First-principles data

According to DFT (PBEsol), Zr2HfO6 (space group C2) has a unit cell volume of 446.9 Å³ and a number of formula units Z of 2.

According to DFT-LDA, ZrHfB4 (space group P6/mmm) has a unit cell volume of 58.07 Å³, a number of formula units Z of 1 and a volume per atom of 9.678 Å³.

At the r2SCAN meta-GGA level, InNaS2 (space group R3m) shows a unit cell volume (hexagonal axes, 12 atoms) of 255.7 Å³.

According to EAM (force field), Ni4CoFe (space group P2_1/m) has a unit cell volume (Z = 2) of 132.6 Å³.

According to r2SCAN meta-GGA, α-Dy2S3 has a unit cell volume (20 atoms) of 428.8 Å³.

According to r2SCAN meta-GGA, CrCu16Sr7O24 (space group Cm) has a unit cell volume (Z = 2) of 1252 Å³.

According to BEEF-vdW, PbCs2Cl2I2 (space group I4/mmm) has a unit cell volume (Z = 2) of 665.6 Å³.

At the r2SCAN meta-GGA level, CaIrO3-type MgGeO3 shows a unit cell volume (20 atoms) of 182.0 Å³ and a volume per atom of 9.100 Å³.

According to PET-OMat-S (machine-learned potential), Pb3Si (space group P6_3mc) has a unit cell volume (8 atoms) of 293.7 Å³.

At the PBE+D3(BJ) level, AlGaIn2As4 (space group R3m) shows a unit cell volume (hexagonal axes) of 619.7 Å³ and a number of formula units Z of 3.

According to PET-OMAD-S (machine-learned potential), Zn2Sn2PBiSb2 (space group C2) has a unit cell volume (16 atoms) of 464.9 Å³ and a volume per atom of 29.05 Å³.

According to MACE-MPA-0 (machine-learned potential), ZnTe (space group P6_422) has a unit cell volume (6 atoms) of 159.4 Å³.